Calculated properties

With r2SCAN+rVV10, we obtain for Li4CuZnGe2 (P-4m2) a bulk modulus B_0 of 63 GPa.
Calculations on CdAuRb₂O (P2₁/m) with r2SCAN+rVV10 yield an average net Bader charge per Rb atom of 0.78 e, an average net Bader charge per Au atom of -0.77 e, an average net Bader charge per Cd atom of 0.51 e and an average net Bader charge per O atom of -1.31 e.
Calculations on the CaI₂/GeH vdW heterojunction with r2SCAN+rVV10 with HSE06 band edges (remark: this method failed a lab check: barrier for holes) yield a valence band offset E_v(bottom layer) − E_v(top layer) of 1.96 eV.
Calculations on ordered Hf₀.₂₅Ti₀.₂₅Zr₀.₅S₂ (C2) with optB88-vdW yield a volume of 21.9 Å^3/atom.
With r2SCAN shifted to the HSE06 gap, we obtain for Tc₂Ba₄Na₂O₁₁ (Amm2) a long-wavelength index of refraction of 2.26, a clamped-ion dielectric permittivity ε(∞) of 5.12, an index of refraction at 589 nm of 1.21, a Δn(λ → ∞) of 0.173, a Δn at 589 nm of 0.764 and an optical absorption edge at 1 μm⁻¹ (direct transitions only) of 1.55 eV.
Calculations on InTi₆Sb (Pm3̄) with DFT-r2SCAN yield a site-resolved magnetic moment (Ti) of 0.82 Bohr magnetons and a site-resolved magnetic moment (Sb) of -0.05 Bohr magnetons.
Calculations on WSrS₄ (I4₁/a) with DFT-PBEsol yield a bulk modulus B_0 of 38 GPa.
Calculations on CuNiRh₄ (P3m1) with PET-OMat-S (machine-learned potential) yield a softest optical mode frequency at q = 0 (negative if unstable) of 58.32 cm⁻¹.